Simulation summary

r2SCAN run on orthorhombic Ca2Ge [Pnma, orthorhombic] finished: Ge 4s orbital occupancy per atom = 1.7, occupied Ge 4s band centre relative to the VBM = -7.53 eV, Ge 4p orbital occupancy per atom = 4.5, occupied Ge 4p band centre relative to the VBM = -1.22 eV
PET-OMat-S (machine-learned potential) run on hexagonal InZn3 [P6_3/mmc, hexagonal] finished: volume = 18.4 Å³/atom
PBE0 run on orthorhombic AlCoF5 [Immm, orthorhombic] finished: theoretical smallest valence-to-conduction band separation at the same k-point = 6.01 eV, calculated density = 3.68 g/cm3, decomposition energy (negative if stable) = 35 meV per atom
PBEsol+D3(BJ)+SOC run on cubic CdFrCl3 [Pm-3m, cubic], +1.5% shear, axes [110] and [001] finished: theoretical electronic band gap = 1.70 eV
PET-MAD-S 1.6 (machine-learned potential) run on tetragonal WCaSe4 [I4_1/a, tetragonal] finished: bulk modulus B = 38 GPa
r2SCAN run on orthorhombic AlFe3V2 [Cmmm, orthorhombic] finished: formation energy = -0.13 eV atom⁻¹
r2SCAN run on HfSiO4 [I41/amd], Pd migration by the interstitial mechanism, zircon-type, charge 0 finished: migration energy along [0 0 1] = 0.10 eV, upper limit on E_mig for 3D diffusion = 2.39 eV
EAM (force field) run on cubic Ni [Fm-3m, cubic] finished: bulk modulus B = 180 GPa [observed: bulk modulus = 180 GPa (fcc)]
r2SCAN + spin-orbit coupling run on rhombohedral Ga5InAs4 [R3m, rhombohedral], electrons as charge carriers (remark: The undoped crystal's own electrons and holes change the coefficient by 10 μV/K or more up to 10²¹ per cm³ at 300 K, up to 10²¹ at 600 K and up to 10²¹ at 900 K, and the second set's often at heavier doping and lower temperature too. Those values hang on the overlap, and on giving electrons and holes the same relaxation time. r2SCAN can close a real gap. HSE06 gives these bands no gap) finished: S at carrier concentration 1e+18 cm⁻³ and T = 300 K = -4 μV/K, S at carrier concentration 1e+19 cm⁻³ and T = 300 K = -4 μV/K, S at carrier concentration 1e+20 cm⁻³ and T = 300 K = -4 μV/K, S at carrier concentration 1e+21 cm⁻³ and T = 300 K = -2 μV/K
r2SCAN run on Mn2Fe5Pt3 [P2/m] finished: magnetic moment per atom = 2.24 μ_B/atom
r2SCAN+rVV10 with HSE06 band edges run on Fm-3m NiSi2 (110) contact on C2/c Y2SiO5 (20-1) (remark: this method failed a lab check: a barrier's change between two metals on one substrate) finished: electron Schottky barrier = 2.29 eV, hole Schottky barrier = 4.27 eV
r2SCAN+U run on monoclinic Cu2TlK3F9 [C2, monoclinic] finished: formation energy = -2.35 eV atom⁻¹
r2SCAN with HSE06 band edges run on trigonal MgCa2O3 [P-3m1, trigonal], point defect N_O, 2d site at (1/3, 2/3, 0.85) finished: PL FWHM (300 K, electron capture, initial charge 0) = 0.66 eV
r2SCAN run on tetragonal AlAgGeSe4 [I-4, tetragonal] finished: calculated density = 4.88 g/cm3, decomposition energy (negative if stable) = -1 meV per atom, E_coh = 3.48 eV atom⁻¹
optPBE-vdW run on cubic CdCu4Sc [F-43m, cubic] finished: volume = 14.9 Å³/atom
r2SCAN run on rhombohedral Al3MnMg2S8 [R-3m, rhombohedral], at T = 300 K finished: median mean free path of heat-carrying phonons = 48 nm, median vg of heat-carrying phonons = 3.8 km/s, τ_median of heat-conducting phonons = 11 ps
r2SCAN run on rhombohedral Ag3KRb2Sb2 [R-3m, rhombohedral], -1% isotropic strain within the (10-10) plane (remark: doubtful) finished: directionally averaged hole effective mass (harmonic mean) = 0.662 m_e
r2SCAN run on a-Si-La-P-O (cation ratio Si:La:P = 60:30:10) (remark: a learned potential made the glass) finished: DC dielectric constant = 8.652
r2SCAN run on LuH2O2Cl [P21/m], (010) surface, 3.5 Å film finished: CBM depth below vacuum = 1.57 eV
HSE06 run on rucklidgeite (Bi2PbTe4) [R-3m, rhombohedral], (0001) surface, top layer Te, then Bi, from the bulk band edges finished: CBM depth below vacuum = 4.30 eV
r2SCAN run on monoclinic SnRh4As3 [Pm, monoclinic] (remark: metallic, and in good metals electrons carry most of the heat) finished: B/G ratio = 2.59, compressional wave velocity = 5.07 km/s, shear-wave speed cs = 2.56 km/s, vm = 2.87 km/s, θD = 337 K, minimum lattice thermal conductivity κ_min = 0.88 W m⁻¹ K⁻¹
MACE-MPA-0 (machine-learned potential) run on Ni6Ge2Si [P-6] finished: formation energy = -0.38 eV atom⁻¹
r2SCAN+rVV10 with HSE06 band edges run on In2AsP [I-42d], Sn on In's site finished: trap level Et − Ev (0/1+) = 0.90 eV, trap depth Ec − Et (0/1+) = 0.01 eV
r2SCAN run on trigonal Pu2LiRb3O9 [P-3m1, trigonal] finished: electron mass m* in the basal (ab) plane = 2.8 m_e, electron effective mass along c = 34 m_e
r2SCAN+DMFT at 600 K with a fixed double counting, paramagnetic run on cubic Al3Co8Fe4P [Pm-3m, cubic], double counting: fixed, kelvin: 600 finished: paramagnetic DMFT band gap = 0.0 eV, maximum persistent local moment μ_loc (one Cartesian component, paramagnetic DMFT) = 2.50 μ_B, largest DMFT instantaneous local moment m_inst along the spin quantisation axis = 2.74 μ_B
r2SCAN+U run on monoclinic Fe3CaTl2F12 [C2/m, monoclinic] finished: F 2p orbital occupancy per atom = 5.7, occupied F 2p band centre relative to the VBM = -5.25 eV
PBEsol run on monoclinic Li3Pd7 [C2/m, monoclinic] finished: calculated density = 9.178 g/cm3, average distance from each atom to its closest neighbor = 2.656 angstrom, unit-cell parameter a = 13.71 angstrom, unit-cell edge length b = 3.840 angstrom, cell length c = 5.351 angstrom, β (conventional cell) = 100.5 deg
r2SCAN run on monoclinic LuRb3F6 [C2/m, monoclinic] finished: electron effective mass at 8° from the normal to the bc plane = 0.51 m_e, effective mass of electrons along the crystallographic b axis = 0.53 m_e, electron effective mass me* at 8° from c = 0.57 m_e
PET-MAD-S 1.6 (machine-learned potential) run on cubic Ru6Ti2B [Fm-3m, cubic] finished: bulk modulus B = 243 GPa
r2SCAN run on rhombohedral RhLi6KO6 [R-3m, rhombohedral] finished: spectral width of the hyperbolic regime = 0.08 eV, mean imaginary dielectric constant ε₂ due to interband transitions at wavelengths of 800 to 2500 nm = 0.53
r2SCAN run on Ca2LaCu6 [P6/mmm] finished: modulus of rigidity = 21 GPa, Young's modulus of elasticity = 57 GPa
r2SCAN run on (011)-oriented orthorhombic MnTi2Hf surface [Immm, orthorhombic], top layer a half-occupied layer of Hf, then Ti finished: vertical relaxation of surface hafnium (negative towards the centre of the slab) = -0.24 angstrom